DFT results

When orthorhombic AgCsMnO3 (No. 63) is calculated with DFT-r2SCAN (remark: another spin order may be lower), the total spin moment is 3.0 μB per formula unit.